First-principles data

We ran DFT-r2SCAN on Cs1 F6 K2 Sb1 (R3) and found that its electron eff. mass (ab plane) is 1.4 m₀ and its conduction-band effective mass along c is 0.94 m₀.
When C12H18O2S (P-1) is calculated with r2SCAN+rVV10, the effective mass of electrons at an angle of 8° to the crystallographic c axis is 3.3 m₀, the effective electron mass along a direction 6° from [010] is 6.5 m₀ and the effective mass of conduction electrons along a direction inclined 7° to the reciprocal lattice vector a* is 23 m₀.